First-principles data

trigonal InSiSb (space group P-3m1) / r2SCAN+rVV10 / magnetic moment per atom 0.00 Bohr magnetons per atom